Calculated properties

formula & space group & method & result \\
\hline
CN & Pnnm, No. 58 & r2SCAN & cell volume V (8 atoms) 49.34 Å³ \\
Mo3V & Fm-3m, No. 225 & TPSS & cell volume V (16 atoms) 240.1 Å³; volume per atom 15.01 Å³ \\
Rb3OI & Pm-3m & r2SCAN & cell volume V 173.4 Å³; number of formula units Z 1; volume per atom 34.68 Å³ \\
MgAgInAl & Cm & OFR2 & cell volume V (8 atoms) 164.3 Å³ \\
Br6I3Mo2Rb3 & Cm, No. 8 & r2SCAN+rVV10 & cell volume V 965.7 Å³; number of atoms in the cell 28 \\
AuGa2 & Fm-3m, No. 225 & r2SCAN+rVV10 & cell volume V (Z = 4) 223.6 Å³ \\
Al3Au2Hf2RhZr & Amm2, No. 38 & r2SCAN & cell volume V 320.6 Å³; number of atoms in the cell 18 \\
MnSe & Cmc21, No. 36 & HSE06 & cell volume V (Z = 4) 207.0 Å³ \\
O6Sc2W & P321, No. 150 & r2SCAN & cell volume V 315.6 Å³; number of atoms in the cell 27 \\
CuFe6Nb6Zn16 & Fm-3m, No. 225 & PBE & cell volume V 1685 Å³; number of formula units Z 4; volume per atom 14.53 Å³ \\
Ba2MgSn6 & P-3m1, No. 164 & r2SCAN & cell volume V (9 atoms) 274.1 Å³; volume per atom 30.45 Å³ \\
Pb2LaMo3O12 & P-1 & r2SCAN+U & cell volume V (Z = 2) 529.6 Å³ \\